Computed values

Q: What does TM give for orthorhombic TaVIr2O8 (Immm, no. 71) (remark: another spin order may be lower)?
A: The magnetic moment per formula unit is 0.89 μB.

Q: What does DFT-HSE06 give for tetragonal CrTaF6 (I4/mmm, no. 139) (remark: other calculations of this phase find no net moment)?
A: The magnetic moment per formula unit is 5.00 μB.

Q: What does DFT-r2SCAN give for monoclinic Ca3Ga3As4 (P2/m, no. 10)?
A: The total magnetic moment per formula unit is 0.00 μB.

Task: estimate the r2SCAN+U result for monoclinic Ni2Si(P2O7)2 (C2/c, no. 15).
Answer: total magnetic moment per formula unit 0.00 μB

Task: estimate the PBE0 result for rhombohedral TiGaCl6 (R3, no. 146) (remark: another spin order may be lower).
Answer: magnetic moment per formula unit 1.00 μB

Q: What does DFT-r2SCAN give for hexagonal Pt2HfAl (P63/mmc, no. 194)?
A: The total magnetic moment is 0.00 μB per formula unit.

Q: What does v2-sregTM give for FeRhCu2 (P4/mmm) (remark: another spin order may be lower)?
A: The magnetic moment is 3.81 μB per formula unit.

Q: What does DFT-r2SCAN give for orthorhombic Ta4Si (Fmmm, no. 69)?
A: The magnetic moment per formula unit is 0.00 μB.

Task: estimate the DFT-r2SCAN result for orthorhombic Ho2ZnS4 (Pnma, no. 62) (remark: 4f moments left out).
Answer: total magnetization 0.00 μB per formula unit

Q: What does DFT-r2SCAN give for tetragonal Mn4Ru2TlTe2 (I4/mmm, no. 139)?
A: The total magnetization per formula unit is 0.00 μ_B.

Q: What does r2SCAN+rVV10 give for orthorhombic Co2TaTe2 (Pnma, no. 62)?
A: The magnetic moment per formula unit is 0.00 μB.

Task: estimate the DFT-r2SCAN result for Cu2ZnGe2 (P63/mmc).
Answer: magnetic moment per formula unit 0.00 μB

Task: estimate the vdW-DF2 result for YbVO4 (I41/amd).
Answer: net moment 1.00 μB/formula unit

Q: What does DFT-r2SCAN give for orthorhombic Sc2CoIrGa4 (Amm2, no. 38)?
A: The total spin moment is 0.00 μB per formula unit.

Q: What does DFT-r2SCAN give for tetragonal W2MoAu2Si5 (P4/nmm, no. 129)?
A: The total magnetic moment is 0.00 μB per formula unit.

Q: What does r2SCAN+rVV10 give for cubic ScPtBi (F-43m, no. 216)?
A: The total magnetic moment is 0.00 μB/formula unit.